DFT results

r2SCAN meta-GGA gives SrAlH5 (Pbcm) a distance to the next valence band of 0.55 eV. r2SCAN+rVV10 predicts that RhSeCl (P3m1) has a distance to the next valence band of 0.70 eV. r2SCAN+rVV10 predicts that C28H18N4O8Zn2 (P-1) has a distance to the next valence band of 0.01 eV. r2SCAN meta-GGA gives LiTl(CO3)2 (R-3) a distance to the next valence band of 0.03 eV. r2SCAN+rVV10 gives C5H6ClN3 (P2_1/c) a distance to the next valence band of 0.00 eV. r2SCAN meta-GGA gives Ge2Nb2O7 (P2_1) a distance to the next valence band of 0.20 eV. r2SCAN+rVV10 gives ScSiSe3 (R-3) a distance to the next valence band of 0.32 eV. r2SCAN+rVV10 gives Sr8N4S (F-43m) a distance to the next valence band of 1.10 eV. r2SCAN+rVV10 gives Li3LaY2Te6 (C2/m) a distance to the next valence band of 0.04 eV. r2SCAN meta-GGA predicts that Mg2NbN3 (C2/c) has a distance to the next valence band of 0.39 eV. r2SCAN+rVV10 gives Rb2LiPCl6 (Fm-3m) a distance to the next valence band of 1.02 eV. r2SCAN+rVV10 predicts that C4H12F6N10Si (P-1) has a distance to the next valence band of 0.17 eV.